Compound; Symmetry; Case; Theory; Remark; Result
K2Mo3Se7; P321; -; r2SCAN; -; formation energy from the elements -0.84 eV atom⁻¹
Li5PS4Cl2; Amm2; -1% biaxial strain in the (001) plane; HSE06@PBE; -; calculated minimum direct band gap 3.987 eV
Ca4Te3Se; Pm-3m; -; PBEsol; -; "calculated density 4.336 g/cm³; mean nearest-neighbour distance 3.100 Å; cell parameter a 6.199 Å; average distance d_avg from Se to the 6 nearest atoms 3.100 Å; average distance d_avg from Te to the 6 nearest atoms 3.100 Å"
zinc-blende GaAs; F-43m; -2.4% uniaxial strain along [110]; bond-order (force field); -; softest optical mode frequency at q = 0 (negative if unstable) 308.4 cm-1
Bi4Co3TcO12; Pmm2; -; r2SCAN; the magnetic order is undecided; "largest local moment 2.62 Bohr magnetons; saturation magnetization 0.17 T"
delafossite LaCuO2; R-3m; -; r2SCAN; -; calculated minimum direct band gap 2.790 eV
Cs2SiTe3; C2/m; -; r2SCAN; -; "calculated density 3.89 g/cm³; formation energy with respect to competing phases 34 meV atom⁻¹; atomisation energy per atom 2.96 eV atom⁻¹"
vacancy-ordered double perovskite Cs2HfI6; -; -; PBEsol; -; softest optical mode frequency at q = 0 (negative if unstable) 14.59 cm-1
Ba2Pt2H; P-6m2; (10-10) surface; RPBE; -; "ΔE_H (RPBE) -0.04 eV; ΔE_Cl (RPBE) -2.17 eV; ΔE_H* − ΔE_Cl* (RPBE) 2.13 eV"
Co5Pt; P4/mmm; -; r2SCAN; -; calculated VBM–CBM gap 0.00 eV
Rb2Sr(O2)2; Ibam; -; r2SCAN; -; "calculated density 3.57 g/cm³; formation energy with respect to competing phases 103 meV atom⁻¹; atomisation energy per atom 3.56 eV atom⁻¹"
KNaSeS; P6_3mc; -; HSE06, on r2SCAN+rVV10's cells; -; pressure derivative of the HSE06 energy gap 3.0 meV per GPa